DFT results

| formula | symmetry | case | theory | remark | result | experiment |
|---|---|---|---|---|---|---|
| TiSe5 | Cmcm | -1.2% biaxial strain in the (010) plane | PET-MAD-S 1.6+D3(BJ) (machine-learned potential) | - | volume 24 Å³ per atom | - |
| MoGe | #129 | - | PBEsol | - | lowest optical phonon at the zone centre (negative if imaginary) 165.7 cm⁻¹; resistivity from phonons at 300 K (in the basal plane) 16.27 μΩ cm; resistivity from phonons at 300 K (along c) 23.33 μΩ cm; electron-phonon coupling constant λ 0.202; electrons' mean free path at 300 K 12.37 nm | - |
| calcite-type MgCO3 | - | magnesium vacancy | r²SCAN with HSE06 band edges | further charges may be stable | emission width at 300 K (electron capture at charge -1) 0.93 eV | - |
| La2Ga4O9 | #55 | - | HSE06 | - | theoretical least direct gap 4.53 eV; theoretical band gap with spin-orbit coupling 4.51 eV | - |
| hcp Ho | P63/mmc | - | LDA | 4f moments left out | magnetic moment 0.0 μB per atom | saturation moment per atom 10.34 μB (magnetization) |
| YScO3(100) grown on InS(100) | - | - | r²SCAN+rVV10 | - | work of separation 0.574 J/m²; shortest distance across 2.22 Å; interface dipole -1.27 eV | - |
| ScZrN2 | #166 | - | r2SCAN | - | phonon energy below which half of the resistivity at 77 K lies 24 meV | - |
| Ta2VMo3 | #123 | - | r2SCAN | - | elastic constant (C11) 387 GPa; elastic constant (C12) 161 GPa; elastic constant (C13) 162 GPa; elastic constant (C33) 395 GPa; elastic constant (C44) 44.2 GPa; elastic constant (C66) 50.9 GPa | - |
| S3O7 | P1 | - | HSE06 | - | theoretical band gap 4.8 eV | - |
| RbK2Cu3P2 | #166 | +2.25% uniaxial deformation along [11-20], cell otherwise fixed | PET-OMat-S+D3(BJ) (machine-learned potential) | - | energy relative to the unstrained cell 1.786 meV/atom; uniaxial stress, positive in tension 1.079 GPa | - |
| RbNaScMoO4 | #160 | temperature: 300 | Boltzmann equation in PET-OMat, on a structure that the potential relaxed and DFT didn't | - | mean lattice thermal conductivity at 300 K by the Boltzmann equation in a learned potential 6.39 W/(m K); lattice thermal conductivity in its best direction at 300 K by the Boltzmann equation in a learned potential 8.32 W/(m K); lattice thermal conductivity in its worst direction at 300 K by the Boltzmann equation in a learned potential 2.55 W/(m K); ratio of the best direction's lattice thermal conductivity to the worst's at 300 K by the Boltzmann equation in a learned potential 3.26; mean lattice thermal conductivity with one isotope of each element at 300 K by the Boltzmann equation in a learned potential 6.51 W/(m K); mean width of the phonons, as a share of their frequency, at 300 K by the Boltzmann equation in a learned potential 2.49 % | - |
| GaAl3As3Sb | P3m1 | - | HSE06 | - | lowest optical phonon at the zone centre (negative if imaginary) 47.51 cm⁻¹ | - |
| 4H-Ge | - | T = 600 K | r2SCAN | - | lattice thermal conductivity (a) 22 W/(m K); lattice thermal conductivity (b) 22 W/(m K); lattice thermal conductivity (c) 18 W/(m K) | - |
| Hf4Se5S | C2/m | - | r2SCAN | - | colour CIELAB (L*) 75; colour CIELAB (a*) 2; colour CIELAB (b*) 3; colour CIELAB (C*) 4 | - |
| CuAlCl4 | #5 | - | PBEsol | doubtful: it relaxed to a cell whose proportions differ from the given one's by over 8% | highest zone-centre vibration of the computed cell 492.4 cm⁻¹ | - |
| FePt4(110) slab | #87 | 13.0 Å thick | HISS | doubtful: the cells may be in different spin or electronic states, so their differences needn't come from the stated change | work function 5.1 eV | - |